DFT results

According to r²SCAN, Tl<sub>3</sub>Cd<sub>2</sub>SnF<sub>9</sub> in #164 has a Sn 5s orbital occupancy per atom of 1.8, an occupied Sn 5s band center relative to the valence band maximum of -3.28 eV, a Sn 5p orbital occupancy per atom of 0.7, an occupied Sn 5p band center relative to the valence band maximum of -5.06 eV, a F 2p orbital occupancy per atom of 5.7 and an occupied F 2p band center relative to the valence band maximum of -4.19 eV. At the PET-OMAD-S (machine-learned potential) level, ditantalum silicide in #140 (-3% biaxial strain in the (001) plane) shows a softest optical mode frequency at q = 0 (negative if unstable) of 69.59 cm^-1. According to r²SCAN+rVV10, NH<sub>4</sub>H<sub>2</sub>PO<sub>4</sub> in #19 has a N 2p orbital occupancy per atom of 4.2, an occupied N 2p band center relative to the valence band maximum of -6.15 eV, a H 1s orbital occupancy per atom of 0.4, an occupied H 1s band center relative to the valence band maximum of -6.61 eV, a P 3p orbital occupancy per atom of 1.1 and an occupied P 3p band center relative to the valence band maximum of -4.93 eV. At the r²SCAN+rVV10 level, Sr2GaSbTe5 in Cmc21 shows an electron effective mass m* of 0.20 m_0. At the r²SCAN with HSE06 band edges level, a H interstitial defect (H<sub>i</sub>) in KAuS<sub>5</sub> in #72 (in the growth that favours it most) shows a defect formation energy at the valence band maximum (q = +1) of 0.39 eV, a defect formation energy at the valence band maximum (q = 0) of 1.32 eV and a defect formation energy at the valence band maximum (q = -1) of 2.67 eV. At the r²SCAN+SOC level, Cu<sub>2</sub>InGaTe<sub>2</sub>Se<sub>2</sub> in #5 (remark: The undoped crystal's own electrons and holes change the coefficient by 10 μV/K or more up to 10¹⁹ per cm³ at 600 K and up to 10¹⁹ at 900 K, and the second set's often at heavier doping and lower temperature too. Those values, of which some even have their sign reversed, hang on the gap, and on giving electrons and holes the same relaxation time. r2SCAN usually makes a gap too narrow. HSE06 gives these bands a gap of 0.84 eV) shows an undoped Seebeck coefficient at room temperature of -357 uV/K, an undoped Seebeck coefficient at 600 K of -182 uV/K and an undoped Seebeck coefficient at 900 K of -130 uV/K. At the r²SCAN+SOC level, Cu<sub>2</sub>CdSiTe<sub>2</sub>S<sub>2</sub> in #5 (remark: The undoped crystal's own electrons and holes change the coefficient by 10 μV/K or more up to 10¹⁸ per cm³ at 900 K, and the second set's often at heavier doping and lower temperature too. Those values hang on the gap, and on giving electrons and holes the same relaxation time. r2SCAN usually makes a gap too narrow. HSE06 gives these bands a gap of 1.55 eV) shows an undoped Seebeck coefficient at 600 K of -472 uV/K and an undoped Seebeck coefficient at 900 K of -351 uV/K. At the r²SCAN+U+rVV10 level, Rb<sub>2</sub>MnBr<sub>4</sub> in #139 shows a mean atomic volume of 33.9 Å^3/atom. At the r²SCAN+rVV10 level, BiScO<sub>2</sub> in #42 shows an E<sub>f</sub> of -2.65 eV per atom. According to r²SCAN, SrAu<sub>3</sub>In<sub>6</sub> in #11 has a density of states at the Fermi level of 0.40 per eV per atom. According to r²SCAN+rVV10, ordered GdI<sub>0.5</sub>Cl<sub>2.5</sub> in #6 has a main component V<sub>zz</sub> of the EFG tensor at I of -15.4 ×10²¹ V/m², an iodine electric field gradient (EFG) asymmetry parameter of 0.76, a magnitude of C<sub>Q</sub>(I) of 257 MHz and a position of the highest-frequency peak in the iodine NQR spectrum of 70.6 MHz. At the r²SCANh level, PbTi<sub>3</sub>O<sub>7</sub> in #11 shows a mean atomic volume of 12.1 Å^3/atom. At the r²SCAN level, ZrRh6Si4 in P-6m2 shows a rigidity modulus of 96.8 GPa, a Young's modulus (Y) of 255 GPa, a Poisson ratio (ν) of 0.32, a density ρ of 8.81 g/cm3, a bulk modulus of 236 GPa and a universal anisotropy factor A<sub>U</sub> of 0.19. At the r²SCAN level, RbPd<sub>2</sub>F<sub>5</sub> in #74 (at 300 K) shows a lattice thermal conductivity along the a axis of 0.72 W/m·K, a b-axis lattice thermal conductivity of 1.4 W/m·K and a lattice thermal conductivity along [001] of 1.1 W/m·K. At the r²SCAN with HSE06 band edges level, interstitial Y in spinel Y2MgS4 in Fd-3m (in the growth that favours it most) (remark: further charges may be stable) shows a defect formation energy at the valence band maximum (q = +3) of -5.79 eV, a defect formation energy at the valence band maximum (q = +2) of -3.66 eV and a defect formation energy at the valence band maximum (q = +1) of -1.19 eV. According to r²SCAN, ZnAu<sub>2</sub>O<sub>4</sub> in #88 has a calculated smallest direct gap of 1.70 eV and a calculated fundamental gap including spin–orbit effects of 1.66 eV. According to r²SCAN and r²SCAN+rVV10, ZnInGaSe<sub>3</sub>S in #1 has a maximum Pockels coefficient r<sub>max</sub> of 4.14 pm/V, a max. electro-optic FOM (n³r) of 67.0 pm/V and a maximum n³r/ε with ε along the applied field of 7.01 pm/V. According to r²SCAN, NpPt in #63 has a calculated energy band gap of 0.00 eV. According to r²SCAN+rVV10, KZnUTe<sub>3</sub> in #11 has a formation energy relative to the convex hull of 49 meV/atom, a cohesion energy of 3.65 eV per atom, a density ρ of 5.75 g/cm3 and a spin-orbit-corrected formation energy per atom of -0.938 eV per atom. According to MGGAC, Be<sub>3</sub>MgS<sub>3</sub>Se in #156 has an electron effective mass m* of 0.53 m_0. At the r²SCAN+rVV10 level, Ia-3 Dy<sub>2</sub>O<sub>3</sub>(110)/Fm-3m CdF<sub>2</sub>(110) shows a work per unit area to separate the interface into two free surfaces of 2.30 J m⁻², a minimum interfacial distance of 2.15 angstrom and an interfacial dipole shift of -0.690 eV. According to HSE06, YOs<sub>2</sub>P<sub>2</sub> in #139 has a mean atomic volume of 15.6 Å^3/atom. According to HSE06, MgHg<sub>3</sub>ZnTe<sub>5</sub> in #160 (at 4.5 GPa) has a calculated energy band gap of 0.83 eV. At the r²SCAN level, Ti<sub>2</sub>GaS in #160 shows a density of states within about 0.2 eV of the Fermi energy of 0.747 states/eV per atom and an avg. Fermi velocity v<sub>F</sub> of 2.639 10⁵ m/s. According to HSE06, Zn<sub>3</sub>Ge<sub>2</sub>Te<sub>5</sub> in #160 has a calculated energy band gap of 1.22 eV. In the lab, CdSe (P63mc) shows a bulk modulus of 53 GPa. According to r²SCAN, cadmium selenide in #160 has a bulk modulus B<sub>0</sub> of 52 GPa. According to r²SCAN with independent particles and HSE06's gap, where absorption reaches 1 per μm, In<sub>3</sub>Ir<sub>4</sub>Sb<sub>3</sub>Te<sub>6</sub> in #146 (gap: HSE06, wavelength: 589, thickness: 500) (remark: by direct transitions alone, 0.05 eV above the indirect gap) has a threshold energy hν for an absorption coefficient of 1 per micron of 0.75 eV. According to r²SCAN, Mg<sub>4</sub>Zn<sub>5</sub> in #139 has an average atomic basin volume of magnesium from Bader analysis of 7.9 Å³ and an average atomic basin volume of zinc from Bader analysis of 23.2 Å³. According to GGA-PBEsol, ordered LiCl<sub>0.5</sub>Br<sub>0.5</sub> in #115 (at 2 GPa) (remark: without LO-TO splitting) has a highest phonon wavenumber at q = 0 (without LO–TO splitting) of 411 cm^-1. According to r²SCAN, Ti<sub>2</sub>PdSb in #123 has a Ti 3d orbital occupancy per atom of 3.0, a DOS-weighted average of E − E<sub>F</sub> over occupied Ti 3d states of -1.87 eV, a Pd 4d orbital occupancy per atom of 9.3, a DOS-weighted average of E − E<sub>F</sub> over occupied Pd 4d states of -3.67 eV, a Sb 5s orbital occupancy per atom of 1.5 and a DOS-weighted average of E − E<sub>F</sub> over occupied Sb 5s states of -10.75 eV. At the r²SCAN level, Zr<sub>2</sub>FeGa<sub>3</sub> in #194 shows a net magnetization of 0.00 μB per atom. According to HSE06, K(HF)(H<sub>2</sub>PO<sub>4</sub>) in #14 has a calculated smallest direct gap of 7.71 eV and a calculated fundamental gap including spin–orbit effects of 7.71 eV.